| Formula | Symmetry | Case | Theory | Remark | Result |
|---|---|---|---|---|---|
| rhombohedral Sn3TeSe8 | R-3m | - | r2SCAN+rVV10 | - | atomic volume 27.0 Å^3/atom |
| tetragonal BaSrAg2Te2F2 | P4mm | - | r²SCAN | - | average second-order on-site IFC of Ag atoms 32 N/m; average second-order on-site IFC of Ba atoms 89 N/m; average second-order on-site IFC of Sr atoms 69 N/m; average second-order on-site IFC of Te atoms 82 N/m; average second-order on-site IFC of F atoms 54 N/m |
| orthorhombic AgAlP2S6 | Fdd2 | Br_{S}, Wyckoff position 16b at (0.02, 0.24, 0.5), most favourable chemical potential limit for the defect | r2SCAN with HSE06 band edges | further charges may be stable | E_form (EF at midgap) 1.58 eV |
| tetragonal Ta2MnRh | P4/mmm | - | r²SCAN | - | theoretical electronic band gap 0.00 eV |
| monoclinic SrCoTaO5 | C2/c | - | r2SCAN+U | - | energy above the hull (EAH) 70 meV/atom; density 6.22 g/cm³; ΔHf (incl. SOC) -2.665 eV per atom |
| hexagonal Pt3In2 | P63/mmc | for T = 300 K | r²SCAN | - | median mean free path of heat-carrying phonons 23 nm; median vg of heat-carrying phonons 1.8 km/s; median lifetime of the phonons responsible for heat conduction 11 ps |
| monoclinic nickel tetrafluoride | C2/m | - | r2SCAN+U+rVV10 | - | in-plane hole effective mass 5.4 m_0; mh* (DOS) 13 m_0; valence band effective density of states Nv at room temperature 1.1e+21 per cm³; spacing between the uppermost valence band and the next one of like spin 0.00 eV; separation of the valence-band edges of the two spin channels 0.00 eV |
| orthorhombic Nb3V2Mo3 | Immm | - | r²SCAN | - | volume-normalised absorption cross-section of a small spherical particle in water over 400–700 nm 11 μm²/μm³; volume-normalised absorption cross-section of a small spherical particle in water over 700–1350 nm 3.5 μm²/μm³ |
| Mg7Sn3O2 | Cmmm | (010) surface | r²SCAN | - | r2SCAN E_ads(N2, molecular) -0.21 eV |
| monoclinic C2H6O6P2Pu | P21/c | - | r2SCAN+rVV10 | - | electron affinity of an isolated layer 4.44 eV; net magnetic moment of the monolayer 4 μB per formula unit; out-of-plane distance between a layer's outermost nuclei 8.23 angstrom; bulk interlayer spacing 7.97 angstrom; shortest interlayer contact 2.31 angstrom |
| rhombohedral Ga7Te10 | R32 | - | HSE06 | - | intrinsic thermopower at 900 K -443 uV/K |
| Ima2 Ca2Ga2O5(010) on F-43m SiC(110) | - | - | r2SCAN+rVV10 | - | work of separation W_sep 3.34 J m⁻²; shortest interatomic distance across the interface 1.64 angstrom; dipole-induced potential shift at the interface -0.81 eV |